Simulation summary

BeAs2 in I41/amd, temperature: 300
functional: Boltzmann equation in PET-MAD, on a structure that the potential relaxed and DFT didn't
relative coherence contribution to the lattice thermal conductivity at room temperature (BTE, machine-learned potential): 0.30 %
relative weight of the four-phonon channel in the scattering of phonons that carry heat, from MLIP-based Boltzmann transport at room temperature: 8.1 %
phonon mean free path at 50% cumulative lattice thermal conductivity at room temperature (BTE, machine-learning potential): 241.0 nm
κ_ph(300 K) along a from Boltzmann transport with a machine-learned force field: 89.56 W/(m K)
κ_L along b at room temperature (BTE, MLIP): 89.56 W/(m K)
lattice thermal conductivity along the c axis at room temperature (BTE, MLIP): 39.49 W/(m K)